Computed values

With r2SCAN, we obtain for orthorhombic Fe2CoNi [Pmmm] a total magnetic moment per formula unit of 7.86 μB.
With r2SCAN, we obtain for BaPtAu4 [P-6m2] a total magnetic moment per formula unit of 0.00 μB.
With r²SCAN-L, we obtain for tetragonal MnPdNi2 [P4/mmm] a total magnetic moment per formula unit of 5.26 μB.
With HSE06, we obtain for YInGe2O7 [C2] a total magnetic moment per formula unit of 0.00 μB.
With r2SCAN, we obtain for cubic Ru2FeAl [Fm-3m] a total magnetic moment per formula unit of 0.00 μB.
With r²SCAN+D3, we obtain for defect chalcopyrite ZnGa2Se4 [I-4] a total magnetic moment per formula unit of 0.00 μB.
Calculations on monoclinic Rh2Si3Bi [Pm] with r2SCAN yield a total magnetic moment per formula unit of 0.00 μB.
With r²SCAN+rVV10, we obtain for monoclinic Y4PS [C2/m] a total magnetic moment per formula unit of 0.00 μB.
Calculations on monoclinic MnAg2 [C2/m] with optPBE-vdW yield a total magnetic moment per formula unit of 0.00 μB.
Calculations on rhombohedral AlGeTe [R-3m] with r²SCAN+rVV10 yield a total magnetic moment per formula unit of 0.00 μB.
With r2SCAN, we obtain for hexagonal MgIn2N2 [P6_3/mmc] a total magnetic moment per formula unit of 0.00 μB.
Calculations on BaNiO3 [P63cm] with r²SCAN+U yield a total magnetic moment per formula unit of 0.00 μB.
Calculations on tetragonal Ta4AlGe [P4/nbm] with PBE yield a total magnetic moment per formula unit of 0.00 μB.
With LDA, we obtain for tetragonal Fe3GaCd2 [P4/mmm] (remark: doubtful: it relaxed to a cell whose proportions differ from the given one's by over 8%; another spin order may be lower) a total magnetic moment per formula unit of 5.68 μB.
Calculations on monoclinic HfTaSe4 [C2/m] with r²SCAN+rVV10 yield a total magnetic moment per formula unit of 0.00 μB.
With r2SCAN, we obtain for trigonal Ag5HgVO6 [P-31c] a total magnetic moment per formula unit of 0.00 μB.
With r2SCAN, we obtain for triclinic BaV3NS4 [P1] a total magnetic moment per formula unit of 0.00 μB.
With r2SCAN, we obtain for monoclinic C16H28CuN2O2 [C2/c] (remark: another spin order may be lower) a total magnetic moment per formula unit of 1.00 μB.
Calculations on trigonal Cs2In6Ge3Te14 [P-3m1] with r²SCAN+rVV10 yield a total magnetic moment per formula unit of 0.00 μB.
With r²SCAN+U+rVV10, we obtain for tetragonal VMoO5 [P4/n] a total magnetic moment per formula unit of 0.00 μB.
Calculations on Heusler FeCo2Ge with PBEsol+SOC yield a total magnetic moment per formula unit of 5.47 μB.
With r2SCAN, we obtain for Bi3Ir3O11 [Pn-3] (remark: the magnetic order is undecided) a total magnetic moment per formula unit of 0.00 μB.
Calculations on HoIr [Pm-3m] with r2SCAN (remark: 4f moments left out; the magnetic order is undecided) yield a total magnetic moment per formula unit of 0.00 μB.
With PBE, we obtain for trigonal Na2Li3Cu2Ge2 [P-3m1] a total magnetic moment per formula unit of 0.00 μB.
With r2SCAN, we obtain for RuIr2 [P-3m1] a total magnetic moment per formula unit of 0.00 μB.
With r²SCAN+rVV10, we obtain for cubic Sc2Rh6C [Fm-3m] a total magnetic moment per formula unit of 0.00 μB.
Calculations on cubic Ac2Ir2O7 [Fd-3m] with r2SCAN (remark: the magnetic order is undecided) yield a total magnetic moment per formula unit of 0.00 μB.
With r²SCAN+rVV10, we obtain for monoclinic CsCuP2S6 [C2] a total magnetic moment per formula unit of 0.00 μB.
Calculations on Ti3Ru5Ge2 [R-3m] with r2SCAN yield a total magnetic moment per formula unit of 0.00 μB.
With r2SCAN, we obtain for monoclinic Ba2FeO4 [P2_1/c] a total magnetic moment per formula unit of 0.00 μB.
With r2SCAN, we obtain for orthorhombic Zr2GeSi3 [Pmmn] a total magnetic moment per formula unit of 0.00 μB.
Calculations on CrIr3 [Pm-3m] with r2SCAN yield a total magnetic moment per formula unit of 1.33 μB.